First-principles data

r2SCAN meta-GGA predicts that BaPdAuGa2 (P4/nmm, tetragonal) has an imaginary dielectric function ε2 (interband only) at 0.5 eV of 79, an imaginary dielectric function ε2 (interband only) at 0.75 eV of 55, an imaginary dielectric function ε2 (interband only) at 1 eV of 40, an imaginary dielectric function ε2 (interband only) at 1.25 eV of 30, an imaginary dielectric function ε2 (interband only) at 1.5 eV of 24 and an imaginary dielectric function ε2 (interband only) at 2 eV of 13.
r2SCAN+U+rVV10 predicts that FeSbO2Cl (P1, triclinic) has an average Bader volume per Fe atom of 10.6 Å3, an average Bader volume per Sb atom of 18.9 Å3, an average Bader volume per O atom of 12.7 Å3 and an average Bader volume per Cl atom of 25.3 Å3.
r2SCAN meta-GGA gives β-tantalum metal (P42/mnm, tetragonal) a bulk modulus B of 205 GPa. Experiment gives Ta (phase not stated) a bulk modulus of 200 GPa (measurement temperature between 1 and 300 K).
r2SCAN+rVV10 predicts that In2ZrSe3 (P21/m) has a bulk modulus B of 24 GPa.
HSE06 + SOC gives electron carriers in Li2SnTeO6 (Pnn2, orthorhombic) a thermopower at 300 K for a doping level of 1e+18 cm⁻³ of -390 μV K⁻¹, a thermopower at 300 K for a doping level of 1e+19 cm⁻³ of -200 μV K⁻¹ and a thermopower at 300 K for a doping level of 1e+20 cm⁻³ of -63 μV K⁻¹.
r2SCAN+U+rVV10 predicts that LiV2Br6 (P-31m) has a net magnetization of 0.6 μ_B/atom.
r2SCAN meta-GGA predicts that ScFe2Ge2 (I4/mmm, tetragonal) has a net magnetization of 1.1 μ_B/atom.
r2SCAN+rVV10 predicts that PdRhTe4 (P2/m, monoclinic) has a Pd 4d partial density of states at the Fermi level per eV per Pd atom of 0.15, a Rh 4d partial density of states at the Fermi level per eV per Rh atom of 0.21, a Te 5s partial density of states at the Fermi level per eV per Te atom of 0.016 and a Te 5p partial density of states at the Fermi level per eV per Te atom of 0.36.
r2SCAN shifted to the HSE06 gap predicts that Sr2NpN3 (Cmc21, orthorhombic) has a refractive index in the long-wavelength limit of 2.51, an ε∞ of 6.29, a real part of the complex refractive index at 589 nm of 2.92, a long-wavelength Δn of 0.263, a birefringence at a wavelength of 589 nm of 0.659 and a direct absorption onset at α = 1 μm⁻¹ of 2.04 eV.
HSE06 hybrid DFT predicts that the (10-1) surface of Ca2LuRuO6 (P21/c) (ending in O over O, O and Ca, from the bulk band edges) has an E_vac − E_VBM of 6.3 eV.
r2SCAN meta-GGA gives ZrTiGe2Sb2 (P4mm) a shear elastic modulus of 82.1 GPa, a Young's modulus of 196 GPa, a Poisson's ratio (μ) of 0.19, a mass per unit volume of 7.30 g/cm^3, a bulk modulus −V(∂P/∂V) of 106 GPa and a universal anisotropy factor AU of 0.12.
r2SCAN+rVV10 with HSE06 band edges gives a gallium-site vacancy in HgGa4As4Se (R3m, rhombohedral) (at (0, 0, 0.19), Wyckoff 3a) a (-2/-3) thermodynamic transition level above the valence band edge of 0.55 eV and a (-2/-3) thermodynamic transition level below the conduction band edge of 0.43 eV.
r2SCAN meta-GGA gives a (010)-oriented surface of GaAl4P5 (Imm2, orthorhombic) (AlP termination above AlP, AlP and AlP, from the bulk band edges) a surface EA of 3.9 eV.
HSE06 + SOC gives free holes in zinc gallate (Imma, orthorhombic) a thermopower at 900 K for a doping level of 1e+18 cm⁻³ of 821 μV K⁻¹, a thermopower at 900 K for a doping level of 1e+19 cm⁻³ of 623 μV K⁻¹, a thermopower at 900 K for a doping level of 1e+20 cm⁻³ of 424 μV K⁻¹ and a thermopower at 900 K for a doping level of 1e+21 cm⁻³ of 226 μV K⁻¹.
r2SCAN meta-GGA gives ThSi2 (I41/amd) a bare conduction-electron plasma energy Ep of 5.85 eV, a minimum unscreened ħω_p over polarizations of 5.50 eV, a lowest plasmon energy of 15.59 eV, a −ε1/ε2 at 633 nm of 0.82, an absorptance averaged over the solar spectrum in the opaque limit of 31 % and a luminous transmittance T_lum for a 10 nm thin film of 28 %.
r2SCAN + SOC predicts that Ba2Bi2S5 (C2/m, monoclinic) (remark: The undoped crystal's own electrons and holes change the coefficient by 10 μV/K or more up to 10¹⁸ per cm³ at 900 K, and the second set's often at heavier doping and lower temperature too. Those values hang on the gap, and on giving electrons and holes the same relaxation time. r2SCAN usually makes a gap too narrow. HSE06 gives these bands a gap of 1.28 eV) has an intrinsic conductivity normalised by the relaxation time τ at 600 K of 0.00033 ×10¹⁸ per Ω m s and an intrinsic conductivity normalised by the relaxation time τ at 900 K of 0.020 ×10¹⁸ per Ω m s.
r2SCAN meta-GGA gives BaMg2Cu3 (P4/mmm, tetragonal) a mass per unit volume of 5.371 g/cm^3, a mean NN distance of 2.785 Å, an a of 3.377 Å, a lattice constant c of 10.21 Å and a mean first-shell distance at the Cu site of 2.724 Å.
HSE06 hybrid DFT predicts that Si on Nb's site in amorphous Nb2O5 (remark: this method missed its lab check; a learned potential made the glass) has a site-to-site standard deviation of the vertical transition level (0 → -1) relative to the valence band maximum of 0.36 eV.
HSE06 hybrid DFT predicts that Cs3GaU3S8 (R-3m) has a calculated electronic band gap of 1.3 eV.
r2SCAN+rVV10 gives WTe2I (Pmmn, orthorhombic) a g(EF) of 0.36 per eV per atom.
r2SCAN meta-GGA predicts that Ni2RuIrAl4 (R-3m) has a bare conduction-electron plasma energy Ep of 5.57 eV, a minimum unscreened ħω_p over polarizations of 5.42 eV, a lowest plasmon energy of 20.56 eV, a −ε1/ε2 at 633 nm of 0.18, an absorptance averaged over the solar spectrum in the opaque limit of 41 % and a luminous transmittance T_lum for a 10 nm thin film of 35 %.
r2SCAN+rVV10 predicts that Ti3AuSb5 (P-421m, tetragonal) has a mean atomic volume of 22 A^3/atom.
r2SCAN+rVV10 predicts that SnGe3I8 (R-3m, rhombohedral) has an electric field gradient Vzz at Sn of 0.96 ×10²¹ V/m², an asymmetry parameter of the electric field gradient at Sn of 0.00, an electric field gradient Vzz at Ge of 0.38 ×10²¹ V/m², an asymmetry parameter of the electric field gradient at Ge of 0.48, a magnitude of e²qQ/h at the Ge site of 1.81 MHz and a Ge NQR frequency ν_NQR (highest line) of 0.297 MHz.
HSE06 hybrid DFT predicts that BaLaAgTeSe2 (Cmcm, orthorhombic) has a calculated electronic band gap of 1.9 eV.
HSE06 hybrid DFT predicts that K2PuO2Cl4 (C2/m, monoclinic) has a calculated min. direct gap of 2.76 eV.
GGA-PBEsol predicts that YCoGe (P63/mmc, hexagonal) has a bulk modulus B of 107 GPa.
r2SCAN+rVV10 with HSE06 band edges gives Pnma Ni2Si(001) on R-3c GaF3(10-14) (remark: this method failed a lab check: a barrier's change between two metals on one substrate) a Schottky barrier height for electrons of 2.28 eV and a Schottky barrier height for holes of 5.48 eV.
r2SCAN meta-GGA gives a (010)-oriented surface of Mg3Al14O24 (Cm, monoclinic) a surface energy per unit area of 1.9 J/m^2.
r2SCAN+rVV10 gives Sb2Se3(100) covered by Co2MnSi(110) a minimum interfacial distance of 2.35 Å and a dipole-induced potential shift at the interface of 0.27 eV.
r2SCAN+U predicts that plutonium trioxide (Pm-3m, cubic) has a formation energy relative to the convex hull of 343 meV atom⁻¹ and a mass per unit volume of 7.08 g/cm^3.
r2SCAN+rVV10 predicts that cubic ZnS(110) covered by monoclinic MoO2(10-1) (remark: this method failed a lab check: work of separation) has a W_sep of 0.22 J/m^2.
WC predicts that CaMgMo2O8 (P422, tetragonal) (remark: doubtful) has a mh* (harmonic average over directions) of 1.818 m_0.